## corundum-type Nb2Mg4O9, Nb interstitial
hybrid DFT (HSE06) results
(+4/+3) thermodynamic transition level above the valence band edge: 2.80 eV
(+4/+3) thermodynamic transition level below the conduction band edge: 2.47 eV
(+3/+2) thermodynamic transition level above the valence band edge: 3.23 eV
(+3/+2) thermodynamic transition level below the conduction band edge: 2.04 eV

## CoBaSb2 [No. 63]
r²SCAN+rVV10 results
magnitude of CQ(Co): 28.4 MHz
maximum cobalt nuclear quadrupole resonance (NQR) frequency: 5.99 MHz

## AlInZn3Se6 [No. 146], neutral missing Zn atom, relative to the pure elements, supercell of 33 atoms
DFT (r2SCAN) results
formation enthalpy: 2.60 eV

## Sr3SbBO3 [No. 194], Be on the B site
r²SCAN with HSE06 band edges results
remark: further charges may be stable
emission FWHM at 300 K for electron capture in charge state 0: 0.35 eV

## AgRuP2O8 [No. 12], at T = 300 K
DFT (r2SCAN) results
phonon frequency at which cumulative κ_lat reaches 50% of the total: 85 cm-1
phonon frequency at which cumulative κ_lat reaches 90% of the total: 264 cm-1

## V4MnRu5 [P4/mmm]
DFT (r2SCAN) results
imaginary dielectric function ε2 (interband only) at 0.5 eV: 72
imaginary dielectric function ε2 (interband only) at 0.75 eV: 44
imaginary dielectric function ε2 (interband only) at 1 eV: 41
imaginary dielectric function ε2 (interband only) at 1.25 eV: 42
imaginary dielectric function ε2 (interband only) at 1.5 eV: 40
imaginary dielectric function ε2 (interband only) at 2 eV: 40

## Si-C glass (46 at.% C, balance Si, mass density 2.253 g cm⁻³)
r²SCAN+rVV10 results
remark: a learned potential made the glass
pressure: -7.8 GPa

## AlIrFeV [No. 216]
DFT (r2SCAN) results
mean Bader basin volume V_Bader of V: 9.2 Å³
mean Bader basin volume V_Bader of Fe: 13.2 Å³
mean Bader basin volume V_Bader of Ir: 24.4 Å³
mean Bader basin volume V_Bader of Al: 5.1 Å³

## SrBa7 [No. 225]
DFT (r2SCAN) results
volume: 65.9 A^3/atom

## AgMg4Y3 [No. 123]
DFT (r2SCAN) results
imaginary dielectric function ε2 (interband only) at 3 eV: 9.1
imaginary dielectric function ε2 (interband only) at 5 eV: 4.1

## C6H10Cu2N20 [No. 14]
hybrid DFT (HSE06) results
largest sphere-integrated Cu moment magnitude: 0.69 μB

## C2H6NaO3PSe [No. 14]
r²SCAN+rVV10 results
Pugh ratio (K/G): 1.45
speed of sound (longitudinal): 2.89 km/s
vt: 1.73 km/s
Debye sound velocity vD: 1.92 km/s
Debye temperature (ΘD): 255 K
minimum lattice thermal conductivity: 0.71 W/(m K)

## NbNaSeS [No. 186], at T = 600 K
DFT (r2SCAN) results
κL,a: 6.5 W/(m K)
b-direction phonon thermal conductivity kph: 6.5 W/(m K)
lattice thermal conductivity along [001]: 1.5 W/(m K)

## ScAl3(100) [Pm-3m] contact on BaTiO3(100) [P4mm]
r²SCAN+rVV10 with HSE06 band edges results
remark: this method failed a lab check: a barrier's change between two metals on one substrate
n-type barrier height: 0.17 eV
p-type barrier height: 3.11 eV

## Ni3Fe2 [No. 139], (1 0 5) surface plane
DFT (r2SCAN) results
surface energy per unit area: 2.31 J m-2

## In4ZnP4S [No. 160]
r²SCAN + SOC results
remark: The undoped crystal's own electrons and holes change the coefficient by 10 μV/K or more up to 10¹⁸ per cm³ at 900 K, and the second set's often at heavier doping and lower temperature too. Those values hang on the gap, and on giving electrons and holes the same relaxation time. r2SCAN usually makes a gap too narrow. HSE06 gives these bands a gap of 1.36 eV
intrinsic Seebeck coefficient along the a axis at 600 K: -499 μV/K
intrinsic Seebeck coefficient along the a axis at 900 K: -316 μV/K
Seebeck coefficient Sc of the undoped material at 600 K: -891 μV/K
Seebeck coefficient Sc of the undoped material at 900 K: -617 μV/K

## CaSr2 [No. 8]
DFT (r2SCAN) results
first-neighbor distance r(Ca–Ca): 4.06 angstrom
distance between the nearest strontium and calcium atoms: 4.11 angstrom
first-neighbor distance r(Sr–Sr): 4.15 angstrom

## PtCoFe14 [No. 139]
EAM (force field) results
bulk modulus B0: 186 GPa

## scandium dioxide (ScO2) [No. 12]
DFT-PBEsol results
direction-averaged optical dielectric constant: 4.890
directionally averaged long-wavelength refractive index: 2.211

## Ca2Zn3In [Fmmm]
DFT (r2SCAN) results
absorption cross section per particle volume (C_abs/V) for a small sphere immersed in water, 400 to 700 nm: 36 μm²/μm³
absorption cross section per particle volume (C_abs/V) for a small sphere immersed in water, 700 to 1350 nm: 3.4 μm²/μm³

## calcium peroxide (CaO2) [No. 205]
TM results
formation energy: -2.03 eV atom⁻¹
measured: CaO2 (I4/mmm): formation enthalpy -157.4 kcal/mol

## Al4BN4Sb [No. 160]
DFT-PBEsol results
D(E) averaged from about 0.2 eV below to about 0.2 eV above EF: 0.106 states/eV per atom

## NpLi2SbTe4 [No. 10]
r²SCAN+rVV10 results
b-axis electron effective mass: 0.18 m_e
electron effective mass in a direction tilted 4 degrees from the c axis: 0.38 m_e
conduction-band effective mass 4° off the bc-plane normal: 0.60 m_e

## Cd2MgBeTe4 [No. 111]
AM05 results
volume: 30.9 A^3/atom